DFT results

compound  case  method  remark  ΔφBn, doped minus clean interface [eV]
hydrogen interstitial at the interface between CoSi2(001) and Si0.5Ge0.5(001)  at a coverage of 0.81 × 10¹⁴ atoms cm⁻²  r2SCAN  a nearly equal site gives another shift; an idealized interface; this method failed its lab check  0.07
Ge in place of Si at the interface of Ti5Si3(10-11) on Si(001)  0.56×10¹⁴ per cm²  r2SCAN  an idealized interface; this method failed its lab check  0.00
Sn_Si at the MoSi2(001)/Si(110) interface  at a coverage of 0.8 × 10¹⁴ atoms cm⁻²  r2SCAN  an idealized interface; this method failed its lab check  -0.03
Si→P substitution at the NiSi(001)/Si(001) junction interface  at a coverage of 1.12 × 10¹⁴ atoms cm⁻²  HSE06  an idealized interface; the same calculation in r2SCAN failed its lab check  -0.17